Calculated properties

Compound & Space group & Functional & Remark & Magnetic moment [μB/formula unit] \\
\hline
Mg$_2$MnO$_3$ & C2/m, no. 12 & r2SCAN+U & - & 0.00 \\
LaScAs & I4/mmm, no. 139 & DFT (PBE) & - & 0.43 \\
SrCa$_3$SnS$_5$ & P1, no. 1 & r2SCAN meta-GGA & - & 0.00 \\
Ni$_3$Fe$_2$Co & P1, no. 1 & DFT (PBEsol) & another spin order may be lower & 8.61 \\
Ac$_3$GaO$_6$ & P2$_1$/c, no. 14 & HSE06 hybrid DFT & - & 0.00 \\
Ca$_8$Ge$_7$SbO$_{24}$ & P-1, no. 2 & r2SCANh & - & 0.00 \\
Ca4TiO5 & C2/m & r2SCAN meta-GGA & - & 0.00 \\
NaSr3SnSe3 & I-43m & r2SCAN meta-GGA & - & 0.00 \\